formula & symmetry & functional & result \\
\hline
rubidium cadmium bromide & Pnma, No. 62 & r2SCAN+rVV10 shifted to the HSE06 gap & refractive index n_a at 589 nm 1.91; n (E ∥ b, λ = 589 nm) 1.92; refractive index at 589 nm for light polarized along c 1.92 \\
AgP15 & P-1, No. 2 & r2SCAN+rVV10 & m_h* at 24° from [11−1] 0.45 m_0; m_h* at 10° from [011] 0.79 m_0; m_h* at 21° from [1−11] 7.5 m_0 \\
HfAlC & P1, No. 1 & DFT-r2SCAN & net magnetization 0.00 μB per atom \\
UIrGe & Pnma, No. 62 & DFT-r2SCAN & average energy of a set of vacancies 1.81 eV \\